DFT results

According to PET-OMat-S (machine-learned potential), rhombohedral AlMo4W2Ti (R-3m) (R-3m chemical order, 100% hetero-pairs) has a cell volume per atom of 15.7 A^3/atom.
At the r²SCAN with HSE06 band edges level, F_O in monoclinic ordered Hf0.5Ti0.5O2 (P2/c) (on the 4g position, fractional coordinates 0.24, 0.08, 0.59) (remark: further charges may be stable) shows an unpaired electron count at charge +1 of 0.00 and an unpaired electron count at charge 0 of 1.
According to r²SCAN+rVV10, tetragonal ordered Hg0.5Cd0.5Se (I-42d) has a ratio of bulk modulus to shear modulus of 3.98, a longitudinal sound velocity of 3.24 km/s, a transverse wave speed c_T of 1.41 km/s, a mean sound velocity v_m of 1.59 km/s, a Θ_D of 155 K and a κ_min of 0.36 W/mK.
At the r2SCAN meta-GGA level, monoclinic Pd5Se2 (C2/c) shows a 400–700 nm absorption cross section per volume of a sphere in water in the small-particle limit of 19 μm²/μm³ and a 700–1350 nm absorption cross section per volume of a sphere in water in the small-particle limit of 5.6 μm²/μm³.
At the r²SCAN+U level, monoclinic Ni3O4 (C2/m) shows a C44 of 85.1 GPa, a C55 of 69.1 GPa, a C66 of 80.5 GPa, a C15 of -10.6 GPa, a C25 of 6.5 GPa and a C35 of -13.4 GPa.
At the r²SCAN+U level, orthorhombic CrScZnO4 (Imma) (at T = 300 K) shows a 100 × F_cubic/F_harmonic at classical thermal displacements of 16, a Γ_4ph as a percentage of Γ_total for heat-carrying phonons of 5 and a percent of lattice heat conduction due to interband phonon tunneling of 1.
According to r2SCAN meta-GGA, triclinic NiLa3SiS7 (P1) has a net spin moment of 0.00 μ_B/atom.
According to r2SCAN meta-GGA, Cs3Au2F (Cmcm) has a hole eff. mass (c direction) of 0.60 m0 and a hole mass along the a-axis of 1.4 m0.